First-principles data

r²SCAN predicts that CuAu-ordered InGaP2 (space group P-4m2) has a cell volume V of 91.47 Å³ and a number of formula units Z of 1.
GGA-PBEsol gives Zr6FeIn5 (space group Immm) a unit cell volume of 489.1 Å³ and a number of formula units Z of 2.
GGA-PBEsol gives tetragonal RuNi3Al4 (space group P4/mmm) a unit cell volume (Z = 1) of 96.91 Å³ and a volume per atom of 12.11 Å³.
GGA-PBEsol predicts that hexagonal K2LiAs (space group P6_3/mmc) has a volume of the unit cell of 230.4 Å³ and a number of formula units Z of 2.
r²SCAN predicts that cubic strontium gallate (space group Fd-3m) has a unit cell volume of 702.9 Å³, a number of atoms in the cell of 56 and a volume per atom of 12.55 Å³.
r2SCAN+SOC predicts that kiddcreekite Cu6SnWS8 has a cell volume V (64 atoms) of 1261 Å³ and a volume per atom of 19.70 Å³.
r2SCAN+rVV10 predicts that tetragonal Ti5RhSb2 (space group I4/mcm) has a cell volume V (32 atoms) of 566.4 Å³.
r²SCAN gives RuSi37 (space group R3) a cell volume V (hexagonal axes) of 2291 Å³ and a number of atoms in the cell of 114.
vdW-DF3-opt2 gives rhombohedral chromium(III) bromide (space group R-3) a volume of the unit cell (hexagonal axes) of 623.5 Å³ and a number of formula units Z of 6.
HSE gives triclinic MnAs4 (space group P-1) a unit cell volume of 178.1 Å³ and a number of atoms in the cell of 10.
HSE predicts that orthorhombic yttrium indium oxide has a conventional cell volume of 257.6 Å³, a number of atoms in the cell of 20 and a volume per atom of 12.88 Å³.
r²SCAN gives Nb2VSiN (space group Cmcm) a conventional cell volume (20 atoms) of 265.8 Å³ and a volume per atom of 13.29 Å³.
LDA predicts that monoclinic MgSnSe2 (space group C2/m) has a volume of the conventional unit cell of 377.0 Å³, a number of formula units Z of 4 and a volume per atom of 23.56 Å³.
GGA-PBEsol gives orthorhombic HfTaPt2Si2 (space group Pmn2_1) a cell volume (Z = 2) of 183.6 Å³.
HSE06+D3 gives anatase titania (space group I4_1/amd) a volume of the conventional unit cell of 133.0 Å³, a number of atoms in the cell of 12 and a volume per atom of 11.08 Å³.
rSCAN gives tetragonal Pt2Al (space group I4/mmm) a volume of the conventional unit cell of 87.60 Å³ and a number of atoms in the cell of 6.
HISS predicts that cubic BaScN3 (space group Pm-3m) has a volume of the unit cell (5 atoms) of 77.80 Å³.
MACE-MPA-0 (machine-learned potential) predicts that tetragonal Ba2TiZrO6 (space group P4/mmm) has a unit cell volume of 143.1 Å³, a number of formula units Z of 1 and a volume per atom of 14.31 Å³.
r²SCAN predicts that α-ThSi2-type lanthanum disilicide (space group I4_1/amd) has a cell volume V of 262.3 Å³ and a number of atoms in the cell of 12.
r²SCAN predicts that zircon-type lanthanum vanadate has a cell volume (Z = 4) of 364.7 Å³.
SevenNet-0 (machine-learned potential) predicts that cubic La2Zr2S7 (space group Fd-3m) has a unit cell volume (Z = 8) of 2203 Å³ and a volume per atom of 25.04 Å³.
r²SCAN gives Pb8S7Se (space group P2/m) a cell volume of 432.2 Å³, a number of atoms in the cell of 16 and a volume per atom of 27.01 Å³.
r2SCAN+rVV10 predicts that orthorhombic K2BeSiSe4 (space group Fddd) has a unit cell volume of 1741 Å³ and a number of atoms in the cell of 64.
r²SCAN gives CaAg16Mg7Ge8O32 (space group I-4) a unit cell volume of 1783 Å³, a number of atoms in the cell of 128 and a volume per atom of 13.93 Å³.